Computed values

compound; symmetry; system; functional; remark; result
monoclinic UTiCl6; C2/m; -; r2SCAN+U+rVV10; -; "exfoliation energy per unit area 13.1 meV/Å²; per-atom exfoliation energy 64 meV per atom; single-layer ionisation potential 5.69 eV; single-layer electron affinity 5.21 eV"
triclinic K5Tl(CO3)Se3; P-1; -; r2SCAN + spin-orbit coupling; -; electronic band gap at the r2SCAN+SOC level 1.94 eV
tetragonal Ba2Ti5O9; P4/mmm; -; DFT-r2SCAN; -; "maximum on-site magnetic moment 0.43 μ_B; Js 0.00 T; Fermi-level spin polarization magnitude 0.00 %; energy change from FM to the most stable non-FM ordering -13 meV per magnetic atom"
orthorhombic ScTi; Pmmn; -; DFT-r2SCAN; -; Fermi-level density of states 0.92 per eV per atom
monoclinic BaV4O9; P2/c; -; r2SCAN+U; -; bulk modulus 89 GPa
tetragonal MgNi2RuC; P4/mmm; -; DFT-r2SCAN; -; "ratio of absorption cross-section to particle volume for a small sphere suspended in water at wavelengths of 400 to 700 nm 21 μm²/μm³; ratio of absorption cross-section to particle volume for a small sphere suspended in water at wavelengths of 700 to 1350 nm 3.9 μm²/μm³"
SeS2; C2; -; r2SCAN+rVV10 and r2SCAN; -; averaged LO-phonon energy ELO 22 meV
trigonal Cs7Cu3As2; P-3m1; -; DFT-r2SCAN; -; enthalpy of formation -0.20 eV/atom
hexagonal YAgSi; P-62m; keeping the LuAgSi lattice; DFT-r2SCAN; -; "mean nearest-neighbour distance 2.730 Å; Y-site bond length averaged over the 15 nearest neighbours 3.208 Å"
orthorhombic ZrMoSi; Pnma; -; DFT-r2SCAN; -; enthalpy of formation -0.77 eV/atom
tetragonal uranium oxytribromide; P42/mnm; -; r2SCAN+rVV10; -; mean atomic volume 29.7 Å³ per atom
Na2ZnGeO4; Pc; at 300 K; DFT-r2SCAN; -; "third-order force as a percentage of the second-order force for classical thermal displacements 19; 100 × τ_4ph⁻¹/τ_total⁻¹ for heat-carrying modes 9; coherence contribution to lattice thermal conductivity in percent 5"
orthorhombic ZrSnS4; Pmn21; -; r2SCAN+rVV10 shifted to the HSE06 gap; -; "calculated onset energy in excess of the band gap Eg 0.80 eV; photon energy hν at the 10 per micron onset of direct absorption 2.36 eV; direct optical absorption coefficient α at λ = 589 nm 7.8 per μm; ideal solar cell efficiency η (thickness L = 0.5 μm, direct absorption) 13.7 %"
tetragonal BaSr2AlO4F; I4/mcm; Y substituting for Sr (YSr), on 1 of 8 sublattice sites; SCAN+rVV10; doubtful: it includes the strain energy of another functional's geometry; energy of substitution 1.53 eV
tetragonal Hf2RhPt9; P4/mmm; -; DFT-r2SCAN; -; "mean Bader atomic volume of hafnium 11.2 Å^3; mean Bader atomic volume of rhodium 14.1 Å^3; mean Bader atomic volume of platinum 17.0 Å^3"
(001) orthorhombic La2NiCuGe4 surface; Amm2; terminated by a half-occupied layer of Ge over Ge and La; DFT-r2SCAN; -; electron work function 5.07 eV